compound & space group & system & method & result \\
\hline
PbSi2O5 & P21/c & N on O's site & r²SCAN, against HSE06's band edges & acceptor ionization energy 1.80 eV; N defect level depth (deepest level) 1.80 eV \\
NaScC2O6 & R-3, no. 148 & boron at the carbon position (B_C) & r²SCAN, against HSE06's band edges & acceptor ionization energy 1.97 eV; deepest defect energy level (above the VBM or below the CBM, whichever is closer) 1.97 eV \\
SnBeZnSiN4 & Pc, no. 7 & gallium at the tin position (Ga_Sn) & r²SCAN, against HSE06's band edges & acceptor ionization energy 0.58 eV; deepest defect energy level (above the VBM or below the CBM, whichever is closer) 0.58 eV \\
CdBe4Te5 & I-4m2 & O on Te's site & r²SCAN+rVV10, against HSE06's band edges & acceptor ionization energy 0.73 eV; deepest defect energy level (above the VBM or below the CBM, whichever is closer) 1.08 eV \\
MgZnTe2 & P-4m2 & Ag on Zn's site & r²SCAN+rVV10, against HSE06's band edges & acceptor ionization energy 0.54 eV; deepest defect energy level (above the VBM or below the CBM, whichever is closer) 0.54 eV \\